LiAm₃TaO₆ (R3̄c) | DFT-HSE06 | calculated band gap 1.37 eV
SnTa₄Se₈ (P6₃/mmc) | DFT-r2SCAN | calculated band gap 0.00 eV
Cu₅Si₂S (P2₁/m) | DFT-r2SCAN | calculated band gap 0.00 eV
InAl₂PSb₂ (Imm2) | DD-PBE0 | calculated band gap 1.39 eV
NiPt₃Ge₂ (Ibam) | DFT-HSE06 | calculated band gap 0.00 eV
Hg₂SiSe₄ (I4̄2m) | DD-RSH-CAM with spin-orbit coupling | calculated band gap 1.89 eV
KMgAlH₆ (P312) | DFT-HSE06 | calculated band gap 4.18 eV
MgCu₃B (Pm3̄m) | DFT (LDA) | calculated band gap 0.00 eV
C₃H₆N₂O₄ (P2₁/c) | DFT-HSE06 | calculated band gap 5.54 eV
GdZrO₄ (P2₁/c) | DFT-r2SCAN | calculated band gap 3.51 eV
BaSmCl₅ (C2/c) | DFT-HSE06 (remark: 4f levels left out) | calculated band gap 5.30 eV
Li₂CdF₆ (Fm3̄m) | MGGAC (remark: doubtful: a missing or small moment may come from starting with too little spin, or none) | calculated band gap 0.00 eV
C₁₂H₂₂N₁₀O₈ (P1̄) | DFT-HSE06 | calculated band gap 2.97 eV
magnesium polonide (F4̄3m) | rSCAN | calculated band gap 1.65 eV
Ni₂S (Cmcm) | DFT-HSE06 | calculated band gap 0.00 eV
Rh₆Ir₂Pt (C2/m) | DFT-HSE06 | calculated band gap 0.00 eV
K₂TeBr₄ (I4/mmm) | DD-r²SCANH | calculated band gap 3.90 eV
Sc₃Co₂ (R3̄) | DFT-r2SCAN | calculated band gap 0.00 eV
CsRbIn₂I₄ (C2) | TASK | calculated band gap 3.79 eV
CH6O8P2Pu (P21/c) | r²SCAN+rVV10 | calculated band gap 1.57 eV
CoNi₃ (Pmm2) | DFT-r2SCAN | calculated band gap 0.00 eV
SrCa5Pt3Li3 (Cm) | r²SCAN+SOC | calculated band gap 0.00 eV
Y₂CuAs (Amm2) | DFT-r2SCAN | calculated band gap 0.00 eV
Ca₂Pt₁₂Ge₇ (P3̄) | DFT-HSE06 | calculated band gap 0.00 eV
YNi₂Al (P4/mmm), fixed ScNi₂Al cell | DFT-PBEsol | calculated band gap 0.00 eV
Sc2TiO5 (Cmc21) | r²SCAN+U | calculated band gap 3.84 eV
Cu₅PO₄Te (P4/nmm) | HSEsol+SOC | calculated band gap 1.96 eV
Na₆UO₆ (R3̄) | DFT-HSE06 | calculated band gap 4.22 eV
La₂MoN₃ (C2/m) | DFT-r2SCAN | calculated band gap 0.00 eV
NiIrSbO₆ (P4₂nm) | DFT-HSE06 | calculated band gap 1.70 eV
C₁₂H₁₀N₂O₃ (P1̄) | DFT-HSE06 | calculated band gap 2.92 eV
CaH₂At₂ (C2/m) | r²SCAN+rVV10 | calculated band gap 3.78 eV